calcium ferrite-type CaAl2O4 (Pnma) was studied in PBEsol, where its unit cell volume (Z = 4) equals 263.8 Å³.
Within MACE-MPA-0 (machine-learned potential), Hf4NbGa3 (I4/mmm) is found to have a unit cell volume of 298.8 Å³, a number of atoms in the cell of 16 and a volume per atom of 18.68 Å³.